DFT results

triclinic InAlSe2 (indium aluminum selenide) (space group P-1), (100) surface plane, 4.9-Å-thick slab
functional: HISS
surface electron affinity χ: 3.47 eV

monoclinic C17H17O5P (space group P2_1), S_O center, 2a position, fractional coordinates -0.01, 0.3, 0.86, equilibrated with the crystal's decomposition phases
functional: r2SCAN+rVV10 with HSE06 band edges
formation energy in the 0 charge state with the Fermi level at the valence band maximum: 0.01 eV

tetragonal Co2GeS4 (space group I-42m)
functional: TASK
remark: doubtful
hole effective mass (harmonic mean over directions): 1.320 m0

tetragonal intermetallic Ta2NiPd9 (space group P4/mmm)
functional: r²SCAN
density of states at the Fermi energy: 0.32 per eV per atom

monoclinic intermetallic Y2Zn2Ga (space group C2/m)
functional: r²SCAN
bulk modulus B0: 72 GPa

monoclinic CuMnInTe3 (copper manganese indium telluride) (space group Cm)
functional: r2SCAN + spin-orbit coupling
MCA constant: 0.14 MJ/m³
E_MAE: 0.16 meV per magnetic atom

Bi2Se3(0001) on a Te(10-10) substrate
functional: r2SCAN+rVV10
W_sep: 0.23 J m-2
shortest interatomic distance across the interface: 3.36 angstrom

monoclinic intermetallic Sr3Pd4Ga2 (space group C2/m)
functional: r²SCAN
avg. Bader vol. (Sr): 20.4 Å3
avg. Bader vol. (Pd): 26.2 Å3
avg. Bader vol. (Ga): 21.5 Å3